formula; symmetry; functional; result
PtCu₄Al₂; R3m, #160; DFT (PBE); volume of the unit cell (hexagonal axes, Z = 3) 285.8 Å³
CsTb2Ag3Se5; Cmcm; r²SCAN+rVV10; "unit cell volume 1144 Å³; number of atoms in the cell 44"
Ta₂Nb₂NiPd; P4mm, #99; HISS; "volume of the conventional unit cell 96.43 Å³; number of formula units Z 1"
LiInO2; R-3m; PBE+U; "volume of the conventional unit cell (hexagonal axes) 135.6 Å³; number of atoms in the cell 12; volume per atom 11.30 Å³"
sodium cadmium phosphate; I4̄, #82; r2SCAN meta-GGA; "volume of the unit cell (Z = 2) 215.7 Å³; volume per atom 15.40 Å³"
Ca2Ni3O8; C2/m; r²SCAN+U+rVV10; "cell volume 284.4 Å³; number of formula units Z 2"
HfTi3Se8; C2/m; r2SCAN meta-GGA; "conventional cell volume 545.8 Å³; number of atoms in the cell 24; volume per atom 22.74 Å³"
TlUF₆; R3̄, #148; SOGGA; "unit cell volume (hexagonal axes) 414.1 Å³; number of atoms in the cell 24"
MoAl₁₂; Im3̄, #204; DFT (PBE); unit cell volume (Z = 2) 436.1 Å³
Nb3Ir2Se10; P-1; r²SCAN+rVV10; unit-cell volume (Z = 1) 331.1 Å³
PbNb2O6; P-3; r²SCAN+rVV10; "unit-cell volume 128.7 Å³; number of atoms in the cell 9"
La3Y3Zn3AlTl2; Imm2; DFT (PBEsol); "cell volume 613.2 Å³; number of formula units Z 2"